Calculated properties

DFT-r2SCAN gives the (10-1) surface of Fe3Al2B2 (P2/m) (ending in Al over Fe) a local moment on the iron atoms nearest the surface of 2.17 μ_B. DFT-r2SCAN predicts that the (001) La<sub>2</sub>MgO<sub>4</sub> surface (I4/mmm) (terminated by O over La) has a mean tensile surface stress (τ<sub>11</sub> + τ<sub>22</sub>)/2 of 1.9 N/m. r2SCAN+rVV10 with HSE06 band edges gives cubic Rb<sub>2</sub>TeCl<sub>6</sub>(111) with an orthorhombic Mo<sub>2</sub>C(101) overlayer (remark: this method failed a lab check: a barrier's change between two metals on one substrate) an n-type Schottky barrier height of 1.14 eV and a p-type Schottky barrier height of 1.93 eV. r2SCAN+rVV10 gives W<sub>3</sub>MoTe<sub>6</sub>Se<sub>2</sub> (P-6m2) a bulk modulus B<sub>0</sub> of 43 GPa. DFT-r2SCAN predicts that Y<sub>3</sub>Ni<sub>4</sub>Ga<sub>2</sub> (C2/m) has a heat of formation of -0.6 eV per atom. r2SCAN+U gives MnAlF<sub>5</sub> (C2/c) a bulk-to-shear modulus ratio of 1.93, a P-wave velocity V<sub>P</sub> of 6.28 km/s, a shear-wave speed c<sub>s</sub> of 3.48 km/s, an average speed of sound of 3.87 km/s, a Debye temperature of 504 K and a minimal lattice thermal conductivity (k<sub>min</sub>) of 1.4 W/(m K). DFT-r2SCAN predicts that tetragonal PuLu$_{4}$N$_{5}$ (I4/mmm) has a calculated band-gap energy of 0.0 eV. DFT-r2SCAN predicts that the (001) surface of BaSrCuO3 (C2/m) (ending in Ba over O) (remark: The ionisation energy lies outside the usual range, so it may be wrong) has an E<sub>surf</sub> of 0.9 J m⁻². DFT-r2SCAN predicts that ZnAlBS4 (I-4) has a mean atoms-in-molecules (AIM) basin volume for Zn of 12.9 Å^3, a mean atoms-in-molecules (AIM) basin volume for Al of 5.3 Å^3, a mean atoms-in-molecules (AIM) basin volume for B of 3.7 Å^3 and a mean atoms-in-molecules (AIM) basin volume for S of 27.3 Å^3. DFT-HSE06 gives NbVO<sub>4</sub> (P2<sub>1</sub>/c) a calculated band-gap energy of 2.5 eV. DFT-HSE06 gives Ag<sub>2</sub>Nb<sub>4</sub>O<sub>7</sub>(SeO<sub>3</sub>)<sub>4</sub> (P-1) a calculated minimum direct band gap of 3.22 eV and a calculated band gap including spin-orbit coupling of 3.03 eV. r2SCAN+rVV10 gives Pr(NH2SO3)3·2H2O (P-1) an elastic modulus c<sub>24</sub> of -1.3 GPa, an elastic modulus c<sub>25</sub> of 4.3 GPa, an elastic modulus c<sub>26</sub> of -3.6 GPa, an elastic modulus c<sub>34</sub> of -7.7 GPa, an elastic modulus c<sub>35</sub> of 5.7 GPa and an elastic modulus c<sub>36</sub> of -3.0 GPa. DFT-PBEsol predicts that Gd<sub>2</sub>Mg<sub>3</sub>Ni<sub>2</sub> (Cmmm) has a resistivity ρ at 300 K of 27 μΩ·cm. derived from AMSET without the carriers' screening of phonons (r2SCAN's bands fitted to HSE06's, with spin-orbit coupling), and from the phonons' Boltzmann equation (r2SCAN) predicts that inverse spinel MgIn<sub>2</sub>O<sub>4</sub> (P4<sub>1</sub>22) (temperature: 300) has a ZT_max (n-type, T = 900 K, κ<sub>ph</sub> scaled from 300 K) of 0.0498. DFT-r2SCAN gives Y<sub>2</sub>IrCuGa<sub>4</sub> (Amm2) an interband part of Im ε(ω) at a photon energy of 0.5 eV of 43, an interband part of Im ε(ω) at a photon energy of 0.75 eV of 29, an interband part of Im ε(ω) at a photon energy of 1 eV of 25, an interband part of Im ε(ω) at a photon energy of 1.25 eV of 28, an interband part of Im ε(ω) at a photon energy of 1.5 eV of 23 and an interband part of Im ε(ω) at a photon energy of 2 eV of 21. DFT-r2SCAN predicts that Ca3Hf on amorphous Al2O3 (remark: a learned potential made the glass; this method failed a lab check: effective work function on HfO₂) has a Φ<sub>m</sub>,eff of 3.27 eV. r2SCAN+U gives K<sub>4</sub>Fe<sub>3</sub>GaO<sub>8</sub> (Cc) a net magnetic moment μ of 0.0 μB/atom. DFT-PBEsol predicts that the (110) SrLaAuGe surface (F-43m) (5.3 Å thick) has a surface electron affinity χ of 2.7 eV. DFT-r2SCAN predicts that MnAl<sub>2</sub>O<sub>4</sub> (Imma) has an average manganese spin moment with its induced spin polarisation included of 4.94 μ_B. DFT-PBEsol predicts that FePt<sub>5</sub> (Cmmm) has an electron-phonon mass enhancement parameter λ of minority-spin carriers of 0.38 and a minority-spin transport electron-phonon coupling constant of 0.42. r2SCAN+rVV10 gives the (111) ZrMoAl<sub>6</sub> surface (P4/mmm) an E<sub>surf</sub> of 1.8 J m⁻². r2SCAN + spin-orbit coupling predicts that P-Cu<sub>2</sub>MoS<sub>4</sub> has a valence-band spin splitting of 0.00 meV, a conduction-band spin splitting Δ<sub>c</sub> of 0.00 meV and a k-linear conduction-band spin-splitting coefficient of 0.10 eV Å. r2SCAN+rVV10 with HSE06 band edges predicts that tetragonal ZnGeP<sub>2</sub>(110) with a cubic LuPd(110) overlayer (remark: this method failed a lab check: a barrier's change between two metals on one substrate) has an n-type Schottky barrier height of 0.96 eV and a p-type Schottky barrier height of 0.91 eV. rVV10 gives Ta<sub>4</sub>MoSSe<sub>9</sub> (R3m) a heat of formation of -0.7 eV per atom. HSE06+D3 gives CsZnInAs<sub>2</sub> (Pnma) a calculated minimum direct band gap of 0.81 eV, a ρ of 6.01 g cm⁻³ and an energy relative to competing phases of -23 meV atom⁻¹. DFT-r2SCAN predicts that Y3Mg7Cu2 (R-3m) has a nearest-neighbour Mg–Cu distance of 2.66 angstrom, a shortest Mg–Mg bond length of 2.93 angstrom, a nearest-neighbour Y–Cu distance of 3.41 angstrom and a nearest-neighbour Y–Mg distance of 3.47 angstrom. DFT-r2SCAN gives Hf2ZrNi4P4 (Pm) an interband part of Im ε(ω) at a photon energy of 0.5 eV of 25, an interband part of Im ε(ω) at a photon energy of 0.75 eV of 29, an interband part of Im ε(ω) at a photon energy of 1 eV of 33, an interband part of Im ε(ω) at a photon energy of 1.25 eV of 25, an interband part of Im ε(ω) at a photon energy of 1.5 eV of 23 and an interband part of Im ε(ω) at a photon energy of 2 eV of 19. DFT-r2SCAN gives Cu6GeSi (P4/mmm) an elastic modulus c<sub>11</sub> of 209 GPa, an elastic modulus c<sub>12</sub> of 124 GPa, an elastic modulus c<sub>13</sub> of 124 GPa, an elastic modulus c<sub>33</sub> of 206 GPa, an elastic modulus c<sub>44</sub> of 70.3 GPa and an elastic modulus c<sub>66</sub> of 72.0 GPa. DFT-PBEsol gives CaIn<sub>2</sub>Se<sub>4</sub> (I422) an electron band mass of 0.19 m0. r2SCAN+rVV10 gives GeAsSeS glass (atomic ratio Ge:As:Se:S = 27:23:44:6) (remark: a learned potential made the glass) an optical dielectric constant of 7.83 and a static dielectric constant κ of 11.1. DFT-r2SCAN predicts that Zr<sub>2</sub>NbC<sub>2</sub> (C2/m) has a heat of formation of -0.8 eV per atom. r2SCAN+rVV10 gives ZrTeS (C2/m) an onset of interband transitions of 0.64 eV, a solar absorptance of an opaque sample of 60 %, a visible light transmittance of a 10 nm film of 41 %, a bandwidth of hyperbolic dispersion of 0.00 eV and a mean imaginary dielectric constant ε₂ due to interband transitions at wavelengths of 800 to 2500 nm of 6.3.